Task: estimate the a thermal average over PBEsol's bands (fitted to HSE06's) result for Mg2GaSbN4 (space group Pc) (carriers: electrons).
Answer: electrons' conductivity mass on HSE06's bands 0.241 mₑ